DFT results

Formula; Symmetry; System; Method; Result
CaNi₂Zn₁₀; Fmmm; -; r²SCAN; "G-modulus 39.2 GPa; elastic modulus (E) 103 GPa; Poisson's coefficient ν 0.32; D_calc 7.09 g/cc; incompressibility K 93.9 GPa; universal anisotropy index (5G_V/G_R + K_V/K_R − 6) 1.1"
(11-20) TaNb₂VC₂ surface; P3m1; 9.2 Å thick film; HISS+SOC; calculated band-gap energy 0.00 eV
PtAs; P-3m1; -; r²SCAN; "hyperbolic bandwidth 0.00 eV; average interband ε₂ between 800 and 2500 nm 25"
Y₃BS₆; Cmc2₁; -; r2SCAN shifted to the HSE06 gap; "refractive index extrapolated to infinite wavelength 2.43; ε_inf 5.90; 589 nm refractive index 2.56; long-wavelength refractive-index anisotropy 0.056; optical anisotropy Δn (589 nm) 0.071; Abbe value 14"